## α-Al2O3 [R-3c], Ga on Al's site
hybrid DFT (HSE06) results
remark: some electrons of Ga_Al(-2) may be the host's own
metastable (-/2-) level relative to the valence band maximum: 7.19 eV
metastable (-/2-) level's depth below the conduction band minimum: 0.91 eV

## anatase (TiO₂), N_O–Y_Ti center
DFT (r2SCAN) results
remark: N_O–Y_Ti(+6) may not be converged; the host may rearrange around N_O–Y_Ti(+6)
metastable (6+/5+) level relative to the valence band maximum: 0.93 eV

## monoclinic Ga₂O₃, C_O–Si_Ga center
DFT (r2SCAN) results
remark: C_O–Si_Ga(+5) may not be converged
metastable (5+/4+) level relative to the valence band maximum: 1.65 eV

## Ga1 P1, Si_Ga–V_P center
DFT (r2SCAN) results
remark: Si_Ga–v_P can rearrange into a lower defect
metastable (2+/+) level relative to the valence band maximum: 0.59 eV
metastable (+/0) level relative to the valence band maximum: 0.54 eV

## cubic Y2O3 [Ia-3], F on O's site next to a vacancy of Y
DFT (r2SCAN) results
remark: the host may rearrange around F_O–v_Y(+1)
metastable (+/0) level relative to the valence band maximum: 1.01 eV

## hexagonal La2O3 [P-3m1], vacancy of O next to interstitial H
DFT (r2SCAN) results
metastable (3+/2+) level relative to the valence band maximum: 2.67 eV
metastable (-/2-) level relative to the valence band maximum: 3.98 eV

## InGaZnO4 [P2/m], Li on Zn's site next to a vacancy of O, an ordered alloy
hybrid DFT (HSE06) results
metastable (+/0) level relative to the valence band maximum: 2.89 eV
metastable (+/0) level's depth below the conduction band minimum: 0.09 eV
metastable (0/-) level relative to the valence band maximum: 2.84 eV
metastable (0/-) level's depth below the conduction band minimum: 0.14 eV

## ordered Hf₀.₅Zr₀.₅O₂ [#7], Al_Hf–Al_Hf center, modeled as an ordered alloy
DFT (r2SCAN) results
remark: the host may rearrange around Al_Hf–Al_Hf(0)
metastable (0/-) level relative to the valence band maximum: 1.02 eV

## CuAu-I ordered In₀.₅Ga₀.₅As [#115], Si_Ga–Hᵢ center, modeled as an ordered alloy
hybrid DFT (HSE06) results
remark: Si_Ga–H_i(+2) can rearrange into a lower defect
metastable (2+/+) level relative to the valence band maximum: 0.61 eV
metastable (2+/+) level's depth below the conduction band minimum: 0.02 eV

## Cd1 Te1, As_Te–V_Cd center
DFT (r2SCAN) results
remark: the host may rearrange around As_Te–v_Cd(0); As_Te–v_Cd can rearrange into a lower defect
metastable (+/0) level relative to the valence band maximum: 0.35 eV

## Si, As_Si–Nᵢ center
DFT (r2SCAN) results
metastable (2+/+) level relative to the valence band maximum: -0.05 eV
metastable (+/0) level relative to the valence band maximum: -0.10 eV

## Al1 N1, Ge_Al–Ti_Al center
hybrid DFT (HSE06) results
metastable (+/0) level relative to the valence band maximum: 4.42 eV
metastable (+/0) level's depth below the conduction band minimum: 1.18 eV
metastable (0/-) level relative to the valence band maximum: 4.41 eV
metastable (0/-) level's depth below the conduction band minimum: 1.19 eV

## bixbyite In2O3 [Ia-3], S on O's site
hybrid DFT (HSE06) results
remark: the host may rearrange around S_O(+4); S_O(+4) may not be converged
metastable (4+/3+) level relative to the valence band maximum: 1.69 eV
metastable (4+/3+) level's depth below the conduction band minimum: 0.91 eV

## Si2N2O [Cmc21], B on Si's site next to P on Si's site
DFT (r2SCAN) results
metastable (0/-) level relative to the valence band maximum: 5.40 eV
metastable (-/2-) level relative to the valence band maximum: 3.72 eV

## zircon (ZrSiO₄), N_O
PBE0 results
metastable (3+/2+) level relative to the valence band maximum: 1.13 eV

## monoclinic ZrO₂ [#14], Ga_Zr–Sr_Zr center
hybrid DFT (HSE06) results
metastable (2-/3-) level relative to the valence band maximum: 1.79 eV
metastable (2-/3-) level's depth below the conduction band minimum: 3.42 eV

## α-quartz GeO₂, F_O–V_Ge center
hybrid DFT (HSE06) results
remark: F_O–v_Ge can rearrange into a lower defect
metastable (-/2-) level relative to the valence band maximum: 4.68 eV
metastable (-/2-) level's depth below the conduction band minimum: 0.79 eV

## Mg1 O1, N_O–V_Mg center
hybrid DFT (HSE06) results
remark: N_O–v_Mg can rearrange into a lower defect
metastable (2+/+) level relative to the valence band maximum: 0.78 eV
metastable (2+/+) level's depth below the conduction band minimum: 5.76 eV
metastable (+/0) level relative to the valence band maximum: 2.54 eV
metastable (+/0) level's depth below the conduction band minimum: 4.00 eV
metastable (0/-) level relative to the valence band maximum: 1.48 eV
metastable (0/-) level's depth below the conduction band minimum: 5.06 eV

## HfO2 [Pca21], Mg on Hf's site next to Ta on Hf's site
DFT (r2SCAN) results
remark: the host may rearrange around Mg_Hf–Ta_Hf(+1)
metastable (+/0) level relative to the valence band maximum: 0.43 eV

## zinc-blende ZnS [#216], Na_Zn–V_Zn center
hybrid DFT (HSE06) results
remark: Na_Zn–v_Zn can rearrange into a lower defect
metastable (-/2-) level relative to the valence band maximum: 1.89 eV
metastable (-/2-) level's depth below the conduction band minimum: 1.49 eV
metastable (2-/3-) level relative to the valence band maximum: 1.83 eV
metastable (2-/3-) level's depth below the conduction band minimum: 1.54 eV

## β-Si₃N₄, B_Si–V_N center
hybrid DFT (HSE06) results
remark: B_Si–v_N(-2) has rearranged away from the named sites
metastable (-/2-) level relative to the valence band maximum: 4.53 eV
metastable (-/2-) level's depth below the conduction band minimum: 1.25 eV

## cuprite (Cu₂O), Mg_Cu–Mg_Cu center
hybrid DFT (HSE06) results
metastable (2+/+) level relative to the valence band maximum: 0.75 eV
metastable (2+/+) level's depth below the conduction band minimum: 1.28 eV